Task: estimate the MACE-MPA-0 (machine-learned potential) result for β-TaNO.
Answer: unit cell volume (Z = 4) 130.4 Å³

Q: What does r2SCAN meta-GGA give for sodium orthotantalate (space group #12)?
A: The unit cell volume is 775.0 Å³ and the number of formula units Z is 8.

Q: What does DFT (PBEsol) give for B4NAs3 (space group #25)?
A: The unit cell volume (8 atoms) is 92.02 Å³.

Q: What does rev-vdW-DF2 give for Al2B5N4P3 (space group #160)?
A: The unit cell volume (hexagonal axes, Z = 3) is 411.8 Å³.

Q: What does r2SCAN meta-GGA give for KAlMo2O8 (space group P-3m1)?
A: The unit cell volume is 187.6 Å³ and the number of formula units Z is 1.

Q: What does r2SCAN meta-GGA give for Zr2CoRh (space group #26)?
A: The unit cell volume (Z = 2) is 137.8 Å³ and the volume per atom is 17.22 Å³.

Q: What does rSCAN give for CsLiZnS2 (space group I-4m2)?
A: The unit cell volume is 230.3 Å³ and the number of formula units Z is 2.

Q: What does r2SCAN meta-GGA give for RhIrZnGe (space group #216)?
A: The unit cell volume is 218.1 Å³ and the number of atoms in the cell is 16.